Eu3Bi2S4F4 (I4/mmm) by r2SCAN+rVV10 -> energy above the ground-state hull 16 meV/atom, E_coh per atom 4.70 eV per atom, electronic DOS g(EF) 1.09 per eV per atom, bare Sommerfeld coefficient 33.4 mJ/(mol K²), ρ 6.83 g/cm3, E_form (SOC) -2.519 eV per atom
C40N11Si49 glass (2.800 g/cm3) by r2SCAN+rVV10 (remark: a learned potential made the glass) -> vibrational entropy at room temperature 1.26 k_B per atom, zero-point energy (ZPE) 101 meV/atom
Ti9Mo3Al4 (Pm-3m) by r2SCAN, harmonic -> r2SCAN first phonon gap ω_top/ω_bottom (no gap = 1) 1.11, zero-point energy EZP from r2SCAN phonons 41.4 meV/atom, S_vib(298 K, r2SCAN) 418 J/(mol K)
Mg2Ru5GaB2 (Pmc21) by r2SCAN meta-GGA -> energy above the ground-state hull 54 meV/atom, E_coh per atom 5.26 eV per atom, electronic DOS g(EF) 0.68 per eV per atom, bare Sommerfeld coefficient 16.0 mJ/(mol K²), ρ 8.37 g/cm3
RbBeTiSe3 (P21/m) by r2SCAN+rVV10 -> energy above the ground-state hull 8 meV/atom, E_coh per atom 4.23 eV per atom, electronic DOS g(EF) 0.17 per eV per atom, bare Sommerfeld coefficient 2.34 mJ/(mol K²), ρ 4.33 g/cm3
NiCo2Ir2ZnGa2 (P4mm) by PBEsol+DMFT -> Sommerfeld parameter γ 51.016 mJ/(mol K²)
ordered Mg0.5Zn0.5Rh2Ga (P4/mmm), P4/mmm site ordering, fraction of unlike pairs = 67% by PBEsol+DMFT -> Sommerfeld parameter γ 3.052 mJ/(mol K²)
YSc2AuO (P4/mmm) by r2SCAN meta-GGA -> energy above the ground-state hull 91 meV/atom, E_coh per atom 5.36 eV per atom, electronic DOS g(EF) 0.72 per eV per atom, bare Sommerfeld coefficient 8.50 mJ/(mol K²), ρ 7.25 g/cm3, E_form (SOC) -1.693 eV per atom
Dy2Y2BICl4 (C2/m) by r2SCAN+rVV10 (remark: 4f levels left out) -> energy above the ground-state hull 18 meV/atom, electronic DOS g(EF) 0.37 per eV per atom, bare Sommerfeld coefficient 8.7 mJ/(mol K²), ρ 4.94 g/cm3, E_form (SOC) -1.860 eV per atom
ZrNiZnAl (F-43m) by r2SCAN meta-GGA -> energy above the ground-state hull 95 meV/atom, E_coh per atom 4.32 eV per atom, electronic DOS g(EF) 0.37 per eV per atom, bare Sommerfeld coefficient 3.44 mJ/(mol K²), ρ 6.70 g/cm3
ordered Sr0.5Ca0.5S (R-3m) by DFT (PBEsol) -> isobaric heat capacity at room temperature 47.50 J/(mol K), S at 298.15 K 61.84 J/(mol K), directionally averaged long-wavelength refractive index 2.248, optical birefringence (extraordinary minus ordinary) 0.004
La4CoCu3 (Pmm2) by r2SCAN meta-GGA -> energy above the ground-state hull 55 meV/atom, E_coh per atom 4.10 eV per atom, electronic DOS g(EF) 0.82 per eV per atom, bare Sommerfeld coefficient 15.44 mJ/(mol K²), ρ 6.83 g/cm3